{"formula": "BaNd₂S₅Zn", "sg": "I4/mcm", "xc": "r²SCAN", "remark": "4f moments left out", "net moment [μB per atom]": 0.00}
{"formula": "CdMn₃Te₄", "sg": "P3̄m1", "case": "+1% axial strain in the [112̄0] direction", "xc": "PBE", "remark": "not the ground state", "net moment [μB per atom]": 1.61}
{"formula": "AgAlSr", "sg": "P2₁3", "xc": "r²SCAN", "net moment [μB per atom]": 0.00}
{"formula": "rock-salt tantalum(IV) carbide", "xc": "r2SCAN+rVV10", "net moment [μB per atom]": 0.00}
{"formula": "HMoNbO₆", "sg": "P2₁", "xc": "r²SCAN", "net moment [μB per atom]": 0.00}
{"formula": "FeKMo₂O₈", "sg": "P3̄m1", "xc": "r2SCAN+U", "remark": "the magnetic order is undecided", "net moment [μB per atom]": 0.42}
{"formula": "Ga₂LiNi₃O₈", "sg": "R3̄m", "xc": "r²SCAN", "net moment [μB per atom]": 0.21}
{"formula": "CO₄Sr₂", "sg": "Amm2", "xc": "LDA", "net moment [μB per atom]": 0.00}
{"formula": "Gd₂MoNO₄", "sg": "C2/m", "xc": "PBE", "net moment [μB per atom]": 0.00}
{"formula": "AlLi₅Rh₂Si₂", "sg": "R3m", "xc": "r²SCAN", "net moment [μB per atom]": 0.00}
{"formula": "BaNb₂O₆ (barium metaniobate)", "sg": "P6₃/mcm", "xc": "r²SCAN", "net moment [μB per atom]": 0.00}
{"formula": "Ba₂H₂Pd", "sg": "I4/mmm", "xc": "PBEsol", "net moment [μB per atom]": 0.00}
{"formula": "RbTlPbO2", "sg": "P21/c", "xc": "r2SCAN+rVV10", "net moment [μB per atom]": 0.00}
{"formula": "Ni5V2O10F2", "sg": "C2", "xc": "r2SCAN+rVV10", "remark": "the magnetic order is undecided", "net moment [μB per atom]": 0.11}
{"formula": "NbWZr", "sg": "Imma", "xc": "PBE", "net moment [μB per atom]": 0.00}
{"formula": "BHf₃Na₂S₄", "sg": "R3̄m", "xc": "r²SCAN", "net moment [μB per atom]": 0.00}
{"formula": "Sr3PbS4", "sg": "Pmmm", "xc": "HSE06", "net moment [μB per atom]": 0.00}
{"formula": "CuPt-ordered In₀.₅Al₀.₅P", "sg": "R3m", "xc": "HSEsol", "net moment [μB per atom]": 0.00}
{"formula": "C₁₁H₉O₁₀", "sg": "P3̄", "xc": "PBE0", "net moment [μB per atom]": 0.00}
{"formula": "In2TeSe2", "sg": "R-3m", "xc": "r2SCAN+rVV10", "net moment [μB per atom]": 0.00}
{"formula": "Ge₂I₅Tl", "sg": "I4/mcm", "xc": "r2SCAN+rVV10", "net moment [μB per atom]": 0.00}
{"formula": "Be₇Mn₆", "sg": "I4/mmm", "xc": "r²SCAN", "net moment [μB per atom]": 0.00}
{"formula": "SrCdMn2O6", "sg": "C2221", "xc": "r2SCAN+U", "net moment [μB per atom]": 0.00}
{"formula": "K₂Pd₃Se₄", "sg": "Fddd", "xc": "r2SCAN+rVV10", "net moment [μB per atom]": 0.00}
{"formula": "CrF₃Na₄O₂", "sg": "C2/m", "xc": "r2SCAN+rVV10", "net moment [μB per atom]": 0.00}
{"formula": "Th2GeN2Se2", "sg": "R-3m", "xc": "r²SCAN", "net moment [μB per atom]": 0.00}
{"formula": "AlKSi", "sg": "P4/nmm", "xc": "r²SCAN", "net moment [μB per atom]": 0.00}
{"formula": "MnFeCo4Sn2", "sg": "P4/mmm", "xc": "r²SCAN", "net moment [μB per atom]": 1.38}
{"formula": "BaLa₃Sb₂", "sg": "P4/nmm", "xc": "PBE", "net moment [μB per atom]": 0.00}
{"formula": "BF₁₀PPb", "sg": "P1", "xc": "r2SCAN+rVV10", "net moment [μB per atom]": 0.00}
{"formula": "AsLa₅Te₃", "sg": "P6₃/mcm", "xc": "r²SCAN", "net moment [μB per atom]": 0.00}
{"formula": "Cs₃AsO₄ (caesium arsenate)", "sg": "Pmmn", "xc": "PBE", "net moment [μB per atom]": 0.00}